* Ba3Zn2Ga2 (C2/m): r²SCAN closest Ga–Ga contact distance 2.50 Å, shortest Zn–Ga bond length 2.55 Å, shortest Ba–Zn bond length 3.37 Å
* Co2AlGe (P4/mmm): r²SCAN shortest Co–Ge bond length 2.44 Å, shortest Co–Al bond length 2.50 Å